{"formula": "chalcopyrite CdGeP2", "sg": "I-42d", "case": "electrons", "xc": "PBEsol on HSE06 bands", "high-energy cut-off of the phonon spectrum [meV]": 48}
{"formula": "Al1 Hf1 Rh4 Zn2", "sg": "P4/mmm, #123", "xc": "DFT-r2SCAN", "high-energy cut-off of the phonon spectrum [meV]": 39}